Computed values

## rhombohedral Ti₂Pd₃In₂ (R-3m, no. 166)
r²SCAN results
product of resistivity and electron mean free path along the least favourable axis: 39.4 ×10⁻¹⁶ Ω m²

## tetragonal ReNCl₄ (I4, no. 79)
r2SCAN+rVV10 results
elastic tensor component C11: 22.4 GPa
elastic tensor component C12: 10.6 GPa
elastic tensor component C13: 8.5 GPa
elastic tensor component C33: 64.9 GPa
elastic tensor component C44: 10.6 GPa
elastic tensor component C66: 16.6 GPa

## trigonal Ta₃Mn₈Mg (P3m1, no. 156), at the lattice parameters of Ta₃Mn₈Zn
PBEsol results
magnetic moment per atom: 0.05 μB/atom

## W6Mo5Fe (P-1)
r²SCAN results
d_NN(W–Mo): 2.70 angstrom
first-neighbor distance r(W–W): 2.70 angstrom
d_NN(W–Fe): 2.71 angstrom

## rhombohedral RhPd₂Pt₂ (R-3m, no. 166)
r²SCAN results
Rh 4d PDOS at E_F (states/eV/Rh atom): 1.65
Pd 4d PDOS at E_F (states/eV/Pd atom): 1.38
Pt 5d PDOS at E_F (states/eV/Pt atom): 1.20

## rhombohedral CsK₂BiF₆ (R3, no. 146), P = 1.5 GPa
PBEsol results
calculated minimum direct band gap: 4.885 eV

## NaCu3F7 (C2/c), at 300 K
r²SCAN results
median mean free path Λ of thermal energy carriers: 6.9 nm
thermal-conductivity-weighted median phonon group velocity: 2.2 km s⁻¹
median phonon scattering time for heat-carrying modes: 2.7 ps

## Y3AlN (Cmcm)
r²SCAN results
ΔE_f: -0.96 eV per atom

## CuIrSiS4 (Imma)
r²SCAN results
V/N: 16.6 A^3/atom

## Cs3In2Cl7 (I4/mmm)
r2SCAN+rVV10 results
Drude plasma frequency: 2.36 eV
v_F,rms: 6.34 ×10⁵ m/s
electrical resistivity times electron MFP: 60.8 ×10⁻¹⁶ Ω m²
plasma frequency along the direction where it is lowest: 0.03 eV
maximum Drude plasma frequency: 2.89 eV
product of bulk resistivity and mean free path (ρ_0λ) along the optimal axis: 40.6 ×10⁻¹⁶ Ω m²

## orthorhombic Ti₅As₃ (Pnma, no. 62)
PBEsol results
maximum phonon energy: 42 meV

## CaCuSF (P4/nmm), Mg on Cu's site, in the growth that favours it most
r2SCAN with HSE06 band edges results
remark: further charges may be stable
midgap formation energy: 2.13 eV